{"compound": "Au4Zn5Al", "space_group": "C2/m", "method": "r²SCAN", "unit cell volume (Z = 2) [Å³]": 310.4}
{"compound": "Rh5Co", "space_group": "P4/mmm", "method": "SevenNet-0 (machine-learned potential)", "unit cell volume (6 atoms) [Å³]": 82.15}
{"compound": "In₃PAsSb", "space_group": "P3m1, trigonal", "method": "revPBE", "unit cell volume [Å³]": 188.3, "number of atoms in the cell": 6}
{"compound": "Mg₂Rh₃Bi", "space_group": "P3̄m1, trigonal", "method": "r²SCAN", "unit cell volume [Å³]": 96.00, "number of formula units Z": 1}
{"compound": "AuOF", "space_group": "P2₁/c, monoclinic", "method": "r2SCAN+D4", "unit cell volume (12 atoms) [Å³]": 170.5}
{"compound": "La₂AgAuIn₂Ga₄", "space_group": "C2, monoclinic", "method": "SevenNet-0 (machine-learned potential)", "unit cell volume [Å³]": 455.8, "number of atoms in the cell": 20, "volume per atom [Å³]": 22.79}
{"compound": "GdPt2In7", "space_group": "I4/mmm", "method": "PBE+U", "unit cell volume [Å³]": 473.8, "number of atoms in the cell": 20}
{"compound": "body-centered cubic elemental sodium", "method": "GGA-PBE", "unit cell volume (2 atoms) [Å³]": 74.02}
{"compound": "Sr2RuCoSi2", "space_group": "P-4m2", "method": "r²SCAN", "unit cell volume (6 atoms) [Å³]": 145.8}
{"compound": "CsK₃Se₂", "space_group": "P4̄m2, tetragonal", "method": "r²SCAN", "unit cell volume [Å³]": 247.2, "number of formula units Z": 1, "volume per atom [Å³]": 41.20}
{"compound": "WPt₃Ag₂", "space_group": "P4/mmm, tetragonal", "method": "EAM (force field)", "unit cell volume (Z = 1) [Å³]": 94.83}
{"compound": "CuGeTe", "space_group": "Pmn2₁, orthorhombic", "method": "GGA-PBEsol", "unit cell volume [Å³]": 122.9, "number of atoms in the cell": 6}